First-principles data

amorphous Si0.6Y0.4O1.45N0.24 was studied in DFT-r2SCAN (remark: a learned potential made the glass), where its energy of formation equals -2.978 eV per atom.
Within DFT-r2SCAN, amorphous Si0.65Ta0.26Al0.09O1.76N0.22 (remark: a learned potential made the glass) is found to have an energy of formation of -2.685 eV per atom.
Within r2SCAN+D3, amorphous Ge24Sb8Se68 (at.%) (remark: a learned potential made the glass) is found to have an energy of formation of -0.171 eV per atom.
Within DFT-r2SCAN, amorphous Si0.46Al0.38Sc0.16O1.19N0.36 (remark: a learned potential made the glass) is found to have an energy of formation of -2.640 eV per atom.